Computed values

formula	symmetry	case	functional	result
LaNiRhSbP	P4/nmm	-	r2SCAN	mean interband ε2 from 800 to 2500 nm 33
rhombohedral calcium carbodiimide (CaCN₂)	R3̄m	H interstitial, in the growth that favours it most	r2SCAN with HSE06 band edges	formation energy with Fermi level at valence band top (charge +1) -0.18 eV; formation energy with Fermi level at valence band top (charge 0) 2.99 eV; formation energy with Fermi level at valence band top (charge -1) 5.10 eV